Computed values

crystal	space group	theory	result	measured
Ra2SrPaO6	C2/m	DFT-r2SCAN	hull distance 8 meV per atom; crystal binding energy relative to isolated atoms 5.95 eV per atom; DOS at EF 0.37 per eV per atom; bare Sommerfeld coefficient 8.8 mJ/(mol K²); mass density 7.80 g/cm3; ΔHf (incl. SOC) -3.166 eV per atom	-
monoclinic Hf4 In1 Mn1	C2/c	DFT-r2SCAN	hull distance 115 meV per atom; crystal binding energy relative to isolated atoms 5.24 eV per atom; DOS at EF 0.84 per eV per atom; bare Sommerfeld coefficient 11.82 mJ/(mol K²); mass density 11.62 g/cm3; ΔHf (incl. SOC) -0.061 eV per atom	-
FePt2Cu	I4/mmm	DFT-r2SCAN	hull distance 0.0 meV per atom; crystal binding energy relative to isolated atoms 5.31 eV per atom; DOS at EF 0.40 per eV per atom; bare Sommerfeld coefficient 3.80 mJ/(mol K²); mass density 15.45 g/cm3; ΔHf (incl. SOC) -0.309 eV per atom	FePt2Cu (tulameenite, P4/mmm): density = 15.6 g/cm³ (calculated from lattice constants, X-ray cell)
ThCr2Si2-type PrNi2As2	I4/mmm	DFT-r2SCAN	hull distance 22 meV per atom; DOS at EF 0.39 per eV per atom; bare Sommerfeld coefficient 4.65 mJ/(mol K²); mass density 8.03 g/cm3	-
monoclinic As4 Hf2 Pd4 V1	Pm	DFT-r2SCAN	hull distance 37 meV per atom; crystal binding energy relative to isolated atoms 4.83 eV per atom; DOS at EF 0.28 per eV per atom; bare Sommerfeld coefficient 7.3 mJ/(mol K²); mass density 9.87 g/cm3; ΔHf (incl. SOC) -0.711 eV per atom	-
tetragonal Pd3 Si1 Sr1	P4/nmm	DFT-r2SCAN	hull distance 50 meV per atom; crystal binding energy relative to isolated atoms 4.48 eV per atom; DOS at EF 0.33 per eV per atom; bare Sommerfeld coefficient 3.85 mJ/(mol K²); mass density 7.64 g/cm3	-
hexagonal Al3 In2 Pd1 Y3	P-62m	DFT-r2SCAN	hull distance 0.0 meV per atom; crystal binding energy relative to isolated atoms 4.28 eV per atom; DOS at EF 0.28 per eV per atom; bare Sommerfeld coefficient 6.03 mJ/(mol K²); mass density 5.76 g/cm3	-
YSbOSe2	P4/nmm	r2SCAN+rVV10	hull distance 26 meV per atom; crystal binding energy relative to isolated atoms 4.93 eV per atom; DOS at EF 0.01 per eV per atom; bare Sommerfeld coefficient 0.10 mJ/(mol K²); mass density 5.72 g/cm3; ΔHf (incl. SOC) -1.850 eV per atom	-
orthorhombic Cu1 Mn1 Se5 Sn2	Cmc21	DFT-r2SCAN	hull distance 125 meV per atom; crystal binding energy relative to isolated atoms 3.32 eV per atom; DOS at EF 0.43 per eV per atom; bare Sommerfeld coefficient 9.18 mJ/(mol K²); mass density 5.91 g/cm3; ΔHf (incl. SOC) -0.392 eV per atom	-
Sr2Cu3Ga5	Ibam	DFT-r2SCAN	hull distance 37 meV per atom; crystal binding energy relative to isolated atoms 3.32 eV per atom; DOS at EF 0.37 per eV per atom; bare Sommerfeld coefficient 8.7 mJ/(mol K²); mass density 6.21 g/cm3	-
MgRh2B2	Fddd	DFT-r2SCAN	hull distance 62 meV per atom; crystal binding energy relative to isolated atoms 5.43 eV per atom; DOS at EF 0.06 per eV per atom; bare Sommerfeld coefficient 0.70 mJ/(mol K²); mass density 6.26 g/cm3	-
monoclinic Cu2 O10 P3	P21/m	DFT-r2SCAN	hull distance 52 meV per atom; crystal binding energy relative to isolated atoms 4.89 eV per atom; DOS at EF 0.14 per eV per atom; bare Sommerfeld coefficient 5.0 mJ/(mol K²); mass density 3.76 g/cm3	-
In4Ga5Sn	P4/nmm	DFT-r2SCAN	hull distance 82 meV per atom; crystal binding energy relative to isolated atoms 2.62 eV per atom; DOS at EF 0.42 per eV per atom; bare Sommerfeld coefficient 10.0 mJ/(mol K²); mass density 6.67 g/cm3; ΔHf (incl. SOC) 0.081 eV per atom	-
YMnGa6	P4/mmm	DFT-r2SCAN	hull distance 57 meV per atom; crystal binding energy relative to isolated atoms 3.37 eV per atom; DOS at EF 0.21 per eV per atom; bare Sommerfeld coefficient 4.00 mJ/(mol K²); mass density 6.46 g/cm3	-
Ca3ZrRh4	P4/mmm	DFT-r2SCAN	hull distance 59 meV per atom; crystal binding energy relative to isolated atoms 4.71 eV per atom; DOS at EF 0.38 per eV per atom; bare Sommerfeld coefficient 7.28 mJ/(mol K²); mass density 6.77 g/cm3	-
tetragonal Ca1 Co2 Si2	P4/nmm	DFT-r2SCAN	hull distance 99 meV per atom; crystal binding energy relative to isolated atoms 4.62 eV per atom; DOS at EF 0.58 per eV per atom; bare Sommerfeld coefficient 6.85 mJ/(mol K²); mass density 4.87 g/cm3	-
Ta6W5Ge	Immm	DFT-r2SCAN	hull distance 87 meV per atom; crystal binding energy relative to isolated atoms 7.72 eV per atom; DOS at EF 0.54 per eV per atom; bare Sommerfeld coefficient 15.4 mJ/(mol K²); mass density 17.13 g/cm3; ΔHf (incl. SOC) -0.103 eV per atom	-
Ca8Al2Ge	Immm	DFT-r2SCAN	hull distance 85 meV per atom; crystal binding energy relative to isolated atoms 2.76 eV per atom; DOS at EF 0.33 per eV per atom; bare Sommerfeld coefficient 8.7 mJ/(mol K²); mass density 2.19 g/cm3	-
trigonal Nb2 Ta4 W3	P-3m1	DFT-r2SCAN	hull distance 16 meV per atom; crystal binding energy relative to isolated atoms 7.68 eV per atom; DOS at EF 0.93 per eV per atom; bare Sommerfeld coefficient 19.80 mJ/(mol K²); mass density 15.71 g/cm3; ΔHf (incl. SOC) -0.054 eV per atom	-
orthorhombic Mo1 Sn2 Zr8	Immm	DFT-r2SCAN	hull distance 83 meV per atom; crystal binding energy relative to isolated atoms 5.48 eV per atom; DOS at EF 0.95 per eV per atom; bare Sommerfeld coefficient 24.5 mJ/(mol K²); mass density 7.21 g/cm3; ΔHf (incl. SOC) -0.242 eV per atom	-
ψ-Au3In2	-	DFT-r2SCAN	hull distance 7 meV per atom; crystal binding energy relative to isolated atoms 3.23 eV per atom; DOS at EF 0.26 per eV per atom; bare Sommerfeld coefficient 3.10 mJ/(mol K²); mass density 12.85 g/cm3; ΔHf (incl. SOC) -0.223 eV per atom	-
TiRh4Al5	P4/mmm	DFT-r2SCAN	hull distance 26 meV per atom; crystal binding energy relative to isolated atoms 5.45 eV per atom; DOS at EF 0.25 per eV per atom; bare Sommerfeld coefficient 5.8 mJ/(mol K²); mass density 7.15 g/cm3	-
AgPdCl2F4	P-1	DFT-r2SCAN	hull distance 34 meV per atom; crystal binding energy relative to isolated atoms 2.73 eV per atom; DOS at EF 0.26 per eV per atom; bare Sommerfeld coefficient 4.96 mJ/(mol K²); mass density 4.69 g/cm3	-
tetragonal Cu1 Ga6 La1	P4/mmm	DFT-r2SCAN	hull distance 0.0 meV per atom; crystal binding energy relative to isolated atoms 3.54 eV per atom; DOS at EF 0.19 per eV per atom; bare Sommerfeld coefficient 3.60 mJ/(mol K²); mass density 6.96 g/cm3	-
orthorhombic Al5 Co6 Mn1	Cmmm	DFT-r2SCAN	hull distance 14 meV per atom; crystal binding energy relative to isolated atoms 4.59 eV per atom; DOS at EF 0.37 per eV per atom; bare Sommerfeld coefficient 10.4 mJ/(mol K²); mass density 6.58 g/cm3	-
monoclinic Bi5 In2 O12	C2/m	DFT-r2SCAN	hull distance 85 meV per atom; crystal binding energy relative to isolated atoms 3.92 eV per atom; DOS at EF 0.22 per eV per atom; bare Sommerfeld coefficient 9.7 mJ/(mol K²); mass density 8.86 g/cm3; ΔHf (incl. SOC) -1.145 eV per atom	-
rhombohedral Ba2 Ga1 Ir1	R3m	r2SCAN+rVV10	hull distance 0.0 meV per atom; crystal binding energy relative to isolated atoms 4.20 eV per atom; DOS at EF 0.92 per eV per atom; bare Sommerfeld coefficient 8.64 mJ/(mol K²); mass density 6.15 g/cm3; ΔHf (incl. SOC) -0.420 eV per atom	-
tetragonal Pt6 Rh1 Ru1	P4/mmm	DFT-r2SCAN	hull distance 25 meV per atom; crystal binding energy relative to isolated atoms 5.72 eV per atom; DOS at EF 1.28 per eV per atom; bare Sommerfeld coefficient 24.08 mJ/(mol K²); mass density 19.07 g/cm3; ΔHf (incl. SOC) 0.005 eV per atom	-
tetragonal Ga8 Ru1 U2	P4/mmm	DFT-r2SCAN	hull distance 0.0 meV per atom; crystal binding energy relative to isolated atoms 4.06 eV per atom; DOS at EF 0.35 per eV per atom; bare Sommerfeld coefficient 9.1 mJ/(mol K²); mass density 9.23 g/cm3; ΔHf (incl. SOC) -0.431 eV per atom	-
CaTiVIr2	I-4m2	DFT-r2SCAN	hull distance 39 meV per atom; crystal binding energy relative to isolated atoms 5.78 eV per atom; DOS at EF 0.71 per eV per atom; bare Sommerfeld coefficient 8.40 mJ/(mol K²); mass density 9.30 g/cm3; ΔHf (incl. SOC) -0.645 eV per atom	-
tetragonal Fe1 Ir2 Rh9	P4/mmm	DFT-r2SCAN	hull distance 24 meV per atom; crystal binding energy relative to isolated atoms 5.69 eV per atom; DOS at EF 1.00 per eV per atom; bare Sommerfeld coefficient 28.3 mJ/(mol K²); mass density 13.79 g/cm3; ΔHf (incl. SOC) -0.044 eV per atom	-
monoclinic V2 Zn1	P21/m	DFT-r2SCAN	hull distance 21 meV per atom; crystal binding energy relative to isolated atoms 3.65 eV per atom; DOS at EF 0.73 per eV per atom; bare Sommerfeld coefficient 5.16 mJ/(mol K²); mass density 6.68 g/cm3	-